DFT results

## Nb7Ni (R-3m)
r²SCAN results
conventional cell volume (hexagonal axes): 821.5 Å³
number of atoms in the cell: 48

## TiAu5Zn4 (P4/mmm)
PBEsol results
conventional cell volume (10 atoms): 155.8 Å³
volume per atom: 15.58 Å³

## Ta₃CuAu₂Zn₆ (No. 65)
r²SCAN results
conventional cell volume (Z = 2): 365.0 Å³

## MoF4 (Fmmm)
r2SCAN+U+rVV10 results
conventional cell volume (20 atoms): 250.6 Å³
volume per atom: 12.53 Å³